formula  symmetry  functional  total spin moment [μB per formula unit]
B2 TiAu  Pm-3m  DFT (LDA)  0.29